DFT results

| Crystal | Symmetry | System | Method | Remark | Result |
|---|---|---|---|---|---|
| monoclinic C4H14F2CoN2O6 | P21/c | - | r2SCAN | - | ΘD (elastic) 392.1 K |
| CuCd2GaTe4 | I-42m | holes | r2SCAN+SOC | The undoped crystal's own electrons and holes change the coefficient by 10 μV/K or more up to 10¹⁹ per cm³ at 900 K, and the second set's often at heavier doping and lower temperature too. Those values hang on the gap, and on giving electrons and holes the same relaxation time. r2SCAN usually makes a gap too narrow. HSE06 gives these bands a gap of 1.09 eV | Seebeck coefficient α for a doping density of 1e+18/cm³ at 900 K 140 μV K⁻¹; Seebeck coefficient α for a doping density of 1e+19/cm³ at 900 K 417 μV K⁻¹; Seebeck coefficient α for a doping density of 1e+20/cm³ at 900 K 239 μV K⁻¹; Seebeck coefficient α for a doping density of 1e+21/cm³ at 900 K 95 μV K⁻¹ |